Simulation summary

Within r²SCAN, MnCoNiCd (space group F-43m) is found to have a calculated density of 8.721 g cm⁻³, an average nearest-neighbour interatomic distance of 2.602 Å, a lattice constant a of 6.010 Å and an average distance from the Cd site to its 8 nearest neighbors of 2.602 Å. Cd14 Se16 Sn1 (space group Cm, #8) was studied in r2SCAN+rVV10, where its calculated density equals 5.58 g cm⁻³, its decomposition energy (negative if stable) equals 28 meV/atom and its crystal binding energy relative to isolated atoms equals 2.78 eV/atom. Within GGA-PBEsol, La2AlIn3Te6 (space group Cm) is found to have a calculated density of 5.985 g cm⁻³, an average nearest-neighbour interatomic distance of 2.975 Å, a lattice constant a of 7.808 Å, a unit cell dimension b of 13.51 Å, a unit-cell edge length c of 7.909 Å and an angle between the a and c axes of the conventional cell of 109.7 degrees. As1 Ge1 Sb1 Se5 (space group P-1, #2) was studied in r2SCAN+rVV10, where its calculated density equals 5.12 g cm⁻³, its decomposition energy (negative if stable) equals 6 meV/atom and its crystal binding energy relative to isolated atoms equals 3.17 eV/atom. Be1 Hg2 Te3 (space group Cmc21, #36) was studied in r2SCAN+rVV10, where its calculated density equals 7.34 g cm⁻³, its decomposition energy (negative if stable) equals 13 meV/atom and its crystal binding energy relative to isolated atoms equals 2.38 eV/atom. C1 N1 Ta2 (space group P-3m1, #164) was studied in r²SCAN, where its calculated density equals 14.78 g cm⁻³, its average nearest-neighbour interatomic distance equals 2.196 Å, its lattice constant a equals 3.024 Å, its unit-cell edge length c equals 16.51 Å and its average distance from the Ta site to its 6 nearest neighbors equals 2.223 Å. Within r2SCAN+rVV10, amorphous La54Hf46 oxynitride with 33% N (remark: a learned potential made the glass) is found to have a mass density (ρ) of 7.57 g cm⁻³. Mn4Al3 (space group C2/m) was studied in r²SCAN, where its calculated density equals 4.94 g cm⁻³, its decomposition energy (negative if stable) equals 112 meV/atom, its crystal binding energy relative to isolated atoms equals 3.56 eV/atom and its electronic DOS g(E_F) equals 0.75 per eV per atom. Within r2SCAN+rVV10, amorphous silicon magnesium oxynitride (Mg/(Si+Mg) = 0.14, N/(N+O) = 0.25) (remark: a learned potential made the glass) is found to have a mass density (ρ) of 2.66 g cm⁻³. amorphous zirconium aluminum hafnium lanthanum oxynitride (Al/(Zr+Al+Hf+La) = 0.17, Hf/(Zr+Al+Hf+La) = 0.14, La/(Zr+Al+Hf+La) = 0.05, N/(N+O) = 0.38) was studied in r2SCAN+rVV10 (remark: a learned potential made the glass), where its mass density (ρ) equals 5.81 g cm⁻³. Mg1 O6 Te1 Ti1 (space group P312, #149) was studied in r2SCAN+U, where its calculated density equals 4.87 g cm⁻³. Pb3Sn (space group P-4m2) was studied in r2SCAN+rVV10, where its calculated density equals 7.78 g cm⁻³, its decomposition energy (negative if stable) equals 207 meV/atom, its crystal binding energy relative to isolated atoms equals 2.99 eV/atom and its electronic DOS g(E_F) equals 0.19 per eV per atom. Within r²SCAN, Au1 Ba1 Sb1 Te3 (space group P21/c, #14) is found to have a calculated density of 6.98 g cm⁻³, a decomposition energy (negative if stable) of 53 meV/atom and a crystal binding energy relative to isolated atoms of 3.21 eV/atom. Fe4 La1 P2 (space group P42/mnm, #136) was studied in r²SCAN, where its calculated density equals 6.74 g cm⁻³, its decomposition energy (negative if stable) equals 110 meV/atom, its crystal binding energy relative to isolated atoms equals 4.76 eV/atom and its electronic DOS g(E_F) equals 0.49 per eV per atom. Within r²SCAN, Ag2 B1 In1 O4 (space group I-4, #82) is found to have a calculated density of 6.77 g cm⁻³, a decomposition energy (negative if stable) of 165 meV/atom and a crystal binding energy relative to isolated atoms of 4.53 eV/atom. Within r2SCAN+rVV10, ordered LaSb0.8P0.2 (space group R3m, #160) is found to have a calculated density of 6.05 g cm⁻³, a decomposition energy (negative if stable) of 21 meV/atom, a crystal binding energy relative to isolated atoms of 5.15 eV/atom and an electronic DOS g(E_F) of 0.06 per eV per atom. Within r2SCAN+rVV10, Bi4 Y7 (space group C2/m, #12) is found to have a calculated density of 7.29 g cm⁻³, a decomposition energy (negative if stable) of 38 meV/atom, a crystal binding energy relative to isolated atoms of 4.51 eV/atom and an electronic DOS g(E_F) of 0.66 per eV per atom. Within GGA-PBEsol, Cd1 Se1 (space group P21/m, #11) (under an applied pressure of 1.5 GPa) is found to have a calculated density of 5.901 g cm⁻³, an average nearest-neighbour interatomic distance of 2.580 Å and an average first-shell bond length around the Cd site of 2.743 Å. Experimentally, Cd1 Se1 (hexagonal, P63mc) at ambient pressure has a density of 5.68 g/cm³ (single crystal, 293 K). Within r²SCAN, Co7Ge (space group C2/m) is found to have a calculated density of 8.96 g cm⁻³, a crystal binding energy relative to isolated atoms of 4.62 eV/atom and an electronic DOS g(E_F) of 0.80 per eV per atom. Hf2CrNi (space group P4/mmm) was studied in r²SCAN, where its calculated density equals 11.85 g cm⁻³, its average nearest-neighbour interatomic distance equals 2.763 Å, its lattice constant a equals 3.165 Å, its unit-cell edge length c equals 6.543 Å and its average distance from the Ni site to its 14 nearest neighbors equals 2.945 Å. amorphous silicon aluminum oxynitride (Al/(Si+Al) = 0.28, N/(N+O) = 0.51) was studied in r2SCAN+rVV10 (remark: a learned potential made the glass), where its mass density (ρ) equals 2.89 g cm⁻³. Sb2 Sr1 Th3 (space group P4/nmm, #129) was studied in r2SCAN+rVV10, where its calculated density equals 8.97 g cm⁻³, its crystal binding energy relative to isolated atoms equals 5.25 eV/atom and its electronic DOS g(E_F) equals 0.64 per eV per atom. Within a learned potential, amorphous silicon yttrium oxynitride (Y/(Si+Y) = 0.34, N/(N+O) = 0.4) is found to have a mass density (ρ) of 3.683 g cm⁻³, a number of atoms per unit volume of 77.851 atoms/nm³ and an average cation coordination number of 4.875. Eu1 Pt1 Te5 Ti1 (space group C2/m, #12) was studied in r²SCAN, where its calculated density equals 6.81 g cm⁻³, its decomposition energy (negative if stable) equals 55 meV/atom, its crystal binding energy relative to isolated atoms equals 3.90 eV/atom and its electronic DOS g(E_F) equals 0.51 per eV per atom.